{"compound": "Sr3Si2As4", "space_group": "C2/c, monoclinic", "method": "DFT-r2SCAN", "G-modulus [GPa]": 32, "Young's modulus of elasticity [GPa]": 78}
{"compound": "Cs3PuO4(OH)2·3H2O", "space_group": "C2/c", "method": "DFT-r2SCAN", "G-modulus [GPa]": 11.4, "Young's modulus of elasticity [GPa]": 29.8, "Poisson's ratio ν": 0.31, "density ρ [g/cm3]": 4.58, "incompressibility K [GPa]": 25.1, "universal elastic anisotropy index": 0.55}
{"compound": "PS2", "space_group": "C2, monoclinic", "method": "r2SCAN+rVV10", "G-modulus [GPa]": 7.5, "Young's modulus of elasticity [GPa]": 20.1, "Poisson's ratio ν": 0.33, "density ρ [g/cm3]": 2.29, "incompressibility K [GPa]": 14.4, "universal elastic anisotropy index": 14}
{"compound": "Ni4FeS4", "space_group": "I-42m", "method": "DFT-r2SCAN", "G-modulus [GPa]": 40.6, "Young's modulus of elasticity [GPa]": 106, "Poisson's ratio ν": 0.31, "density ρ [g/cm3]": 5.17, "incompressibility K [GPa]": 94.4, "universal elastic anisotropy index": 0.18}
{"compound": "CaLaAu2Sb2", "space_group": "P63/mmc", "method": "r2SCAN+rVV10", "G-modulus [GPa]": 31.2, "Young's modulus of elasticity [GPa]": 81.0, "Poisson's ratio ν": 0.30, "density ρ [g/cm3]": 8.65, "incompressibility K [GPa]": 62.1, "universal elastic anisotropy index": 0.29}
{"compound": "HgMnAl4Se8", "space_group": "P-4, tetragonal", "method": "DFT-r2SCAN", "G-modulus [GPa]": 21, "Young's modulus of elasticity [GPa]": 54}
{"compound": "Ba3MgTaNbO9", "space_group": "P3m1, trigonal", "method": "DFT-r2SCAN", "G-modulus [GPa]": 89, "Young's modulus of elasticity [GPa]": 221}
{"compound": "ordered Ba0.5Sr1.5YOsO6", "space_group": "Pn-3, cubic", "method": "DFT-r2SCAN", "G-modulus [GPa]": 69, "Young's modulus of elasticity [GPa]": 179}
{"compound": "Y4IrSi3", "space_group": "Pmm2, orthorhombic", "method": "DFT-r2SCAN", "G-modulus [GPa]": 50.1, "Young's modulus of elasticity [GPa]": 128, "Poisson's ratio ν": 0.28, "density ρ [g/cm3]": 5.99, "incompressibility K [GPa]": 95.2, "universal elastic anisotropy index": 0.35}
{"compound": "RhAsS", "space_group": "P2_13, cubic", "method": "r2SCAN+rVV10", "G-modulus [GPa]": 104, "Young's modulus of elasticity [GPa]": 258}
{"compound": "CsCu2Sc3Te6", "space_group": "C2/m, monoclinic", "method": "r2SCAN+rVV10", "G-modulus [GPa]": 24.2, "Young's modulus of elasticity [GPa]": 60.1, "Poisson's ratio ν": 0.24, "density ρ [g/cm3]": 5.54, "incompressibility K [GPa]": 38.7, "universal elastic anisotropy index": 0.10}
{"compound": "NiRh4Ge2", "space_group": "R-3m, rhombohedral", "method": "DFT-r2SCAN", "G-modulus [GPa]": 86, "Young's modulus of elasticity [GPa]": 227}
{"compound": "Sr2PdIn2Sn4", "space_group": "I4/mmm, tetragonal", "method": "DFT-r2SCAN", "G-modulus [GPa]": 12.2, "Young's modulus of elasticity [GPa]": 34.0, "Poisson's ratio ν": 0.39, "density ρ [g/cm3]": 6.67, "incompressibility K [GPa]": 51.5, "universal elastic anisotropy index": 0.91}
{"compound": "Y6Cu11O24", "space_group": "P-1, triclinic", "method": "DFT-r2SCAN", "G-modulus [GPa]": 63.5, "Young's modulus of elasticity [GPa]": 168, "Poisson's ratio ν": 0.32, "density ρ [g/cm3]": 5.92, "incompressibility K [GPa]": 151, "universal elastic anisotropy index": 1.0}
{"compound": "Sc6Sn2C", "space_group": "Fm-3m, cubic", "method": "DFT-r2SCAN", "G-modulus [GPa]": 37.3, "Young's modulus of elasticity [GPa]": 97.2, "Poisson's ratio ν": 0.30, "density ρ [g/cm3]": 4.64, "incompressibility K [GPa]": 82.1, "universal elastic anisotropy index": 2.0}
{"compound": "Sm2PdGa12", "space_group": "P4/nbm", "method": "DFT-r2SCAN", "G-modulus [GPa]": 45.1, "Young's modulus of elasticity [GPa]": 114, "Poisson's ratio ν": 0.27, "density ρ [g/cm3]": 7.34, "incompressibility K [GPa]": 80.3, "universal elastic anisotropy index": 0.20}
{"compound": "ScMnNi", "space_group": "Imma, orthorhombic", "method": "DFT-r2SCAN", "G-modulus [GPa]": 65.3, "Young's modulus of elasticity [GPa]": 164, "Poisson's ratio ν": 0.25, "density ρ [g/cm3]": 5.85, "incompressibility K [GPa]": 111, "universal elastic anisotropy index": 0.33}
{"compound": "LaO(O3)", "space_group": "Pmn21", "method": "r2SCAN+rVV10", "G-modulus [GPa]": 39, "Young's modulus of elasticity [GPa]": 103}
{"compound": "Mg2Ga4Sn", "space_group": "I4/mmm, tetragonal", "method": "DFT-r2SCAN", "G-modulus [GPa]": 21, "Young's modulus of elasticity [GPa]": 56}
{"compound": "LiNiMo2N4", "space_group": "Pbcm", "method": "DFT-PBEsol", "G-modulus [GPa]": 113, "Young's modulus of elasticity [GPa]": 292}
{"compound": "La2Ir4CuSi3", "space_group": "P-4m2, tetragonal", "method": "DFT-r2SCAN", "G-modulus [GPa]": 58.5, "Young's modulus of elasticity [GPa]": 158, "Poisson's ratio ν": 0.35, "density ρ [g/cm3]": 11.3, "incompressibility K [GPa]": 173, "universal elastic anisotropy index": 0.14}
{"compound": "C4H2CsN3O4", "space_group": "P2_1/c, monoclinic", "method": "r2SCAN+rVV10", "G-modulus [GPa]": 8.8, "Young's modulus of elasticity [GPa]": 23.3, "Poisson's ratio ν": 0.33, "density ρ [g/cm3]": 2.83, "incompressibility K [GPa]": 19.2, "universal elastic anisotropy index": 13}
{"compound": "ordered Ba0.25Sr0.5Ca0.25Te", "space_group": "P2/m, monoclinic", "method": "r2SCAN+rVV10", "G-modulus [GPa]": 22.4, "Young's modulus of elasticity [GPa]": 55.7, "Poisson's ratio ν": 0.25, "density ρ [g/cm3]": 4.79, "incompressibility K [GPa]": 36.5, "universal elastic anisotropy index": 1.1}
{"compound": "CoCO3", "space_group": "R-3c, rhombohedral", "method": "r2SCAN+U", "G-modulus [GPa]": 61.5, "Young's modulus of elasticity [GPa]": 160, "Poisson's ratio ν": 0.30, "density ρ [g/cm3]": 4.22, "incompressibility K [GPa]": 128, "universal elastic anisotropy index": 0.63, "experiment": "density = 4.2 g/cm³, bulk modulus = 125 GPa"}
{"compound": "Hf2N", "space_group": "P-3m1", "method": "DFT-r2SCAN", "G-modulus [GPa]": 112, "Young's modulus of elasticity [GPa]": 280, "Poisson's ratio ν": 0.25, "density ρ [g/cm3]": 13.2, "incompressibility K [GPa]": 189, "universal elastic anisotropy index": 0.85}
{"compound": "Nb2CoZn3", "space_group": "P6_3/mmc, hexagonal", "method": "DFT-r2SCAN", "G-modulus [GPa]": 92.7, "Young's modulus of elasticity [GPa]": 234, "Poisson's ratio ν": 0.26, "density ρ [g/cm3]": 8.52, "incompressibility K [GPa]": 163, "universal elastic anisotropy index": 0.01}
{"compound": "La3SiN4F", "space_group": "Pnma", "method": "DFT-r2SCAN", "G-modulus [GPa]": 65.4, "Young's modulus of elasticity [GPa]": 169, "Poisson's ratio ν": 0.29, "density ρ [g/cm3]": 6.51, "incompressibility K [GPa]": 134, "universal elastic anisotropy index": 0.26}
{"compound": "TaRhIrPt", "space_group": "Pmmm, orthorhombic", "method": "DFT-r2SCAN", "G-modulus [GPa]": 166, "Young's modulus of elasticity [GPa]": 422, "Poisson's ratio ν": 0.27, "density ρ [g/cm3]": 18.7, "incompressibility K [GPa]": 309, "universal elastic anisotropy index": 0.25}
{"compound": "AgZnPS4", "space_group": "Pna2_1, orthorhombic", "method": "DFT-r2SCAN", "G-modulus [GPa]": 22, "Young's modulus of elasticity [GPa]": 55}
{"compound": "zircon-type TmVO4", "method": "DFT-r2SCAN", "G-modulus [GPa]": 59, "Young's modulus of elasticity [GPa]": 156}
{"compound": "DyAlO3", "space_group": "Pnma, orthorhombic", "method": "DFT-r2SCAN", "G-modulus [GPa]": 127, "Young's modulus of elasticity [GPa]": 317}
{"compound": "Y3MgIn", "space_group": "Cmcm", "method": "DFT-r2SCAN", "G-modulus [GPa]": 30.8, "Young's modulus of elasticity [GPa]": 76.9, "Poisson's ratio ν": 0.25, "density ρ [g/cm3]": 4.77, "incompressibility K [GPa]": 51.3, "universal elastic anisotropy index": 2.7}